We ran r2SCAN meta-GGA on TlZn4Sb3O12 (space group R3, no. 146) and found that its shortest Sb–O distance is 1.94 Å, its shortest Zn–O distance is 1.94 Å and its shortest Tl–O distance is 2.77 Å.